First-principles data

Cu5Pd6Ti [Cmmm] was studied in r2SCAN, where its per-atom electron population of the occupied Ti(3d) states equals 2.7, its centre of gravity of the occupied Ti 3d states with respect to the Fermi energy equals -2.98 eV, its per-atom electron population of the occupied Pd(4d) states equals 9.4, its centre of gravity of the occupied Pd 4d states with respect to the Fermi energy equals -3.15 eV, its per-atom electron population of the occupied Cu(3d) states equals 9.8 and its centre of gravity of the occupied Cu 3d states with respect to the Fermi energy equals -2.37 eV. Within r2SCAN, As2CaNi2 [P4/nmm] is found to have a Ca 3d contribution to N(E_F) in states per eV per Ca atom of 0.28, a Ni 3d contribution to N(E_F) in states per eV per Ni atom of 0.73, an As 4s contribution to N(E_F) in states per eV per As atom of 0.056 and an As 4p contribution to N(E_F) in states per eV per As atom of 0.40. Within r²SCAN+D3(BJ), C4H8N2S4 [C2/m] (remark: without LO-TO splitting) is found to have a maximum zone-center phonon frequency (no LO-TO splitting) of 3231 1/cm. AuRu5Y6 [Immm] was studied in r2SCAN (remark: metallic, and in good metals electrons carry most of the heat), where its ratio of bulk to shear moduli (K/G) equals 2.39, its v_l equals 4.58 km s⁻¹, its speed of sound (transverse waves) equals 2.37 km s⁻¹, its average acoustic velocity equals 2.66 km s⁻¹, its θ_Debye equals 291 K and its κ_min equals 0.70 W m-1 K-1.